Calculated properties

When intermetallic AuPt₂Zn (I-4m2, No. 119) (-3% biaxial (001) strain at constant perpendicular cell length) is calculated with MACE-MPA-0 (machine-learned potential), the softest optical mode frequency at q = 0 (negative if unstable) is 87.18 cm^-1.
We ran BLYP on LiScNiSi (F-43m) (-1.2% biaxial strain in the (001) plane) (remark: doubtful: the differences between the cells may be largely numerical noise or rounding) and found that its softest optical mode frequency at q = 0 (negative if unstable) is 196.0 cm^-1.
We ran GGA-PBEsol on wurtzite MgTe (P6₃mc, No. 186) ([11-20]–[1-100] shear strain: +1.5%) and found that its softest optical mode frequency at q = 0 (negative if unstable) is 36.08 cm^-1, its one-third of the trace of the high-frequency dielectric tensor is 5.598 and its n_avg (long-wavelength limit, mean over directions) is 2.366.
We ran MEAM (force field) on intermetallic CoPt₈ (I4/mmm, No. 139) (at 5 GPa) and found that its softest optical mode frequency at q = 0 (negative if unstable) is 106.2 cm^-1.